Calculated properties

| compound | space group | theory | unit cell volume [Å³] | number of atoms in the cell |
|---|---|---|---|---|
| HgBeZnTe3 | P3m1, no. 156 | HSE06 | 172.6 | 6 |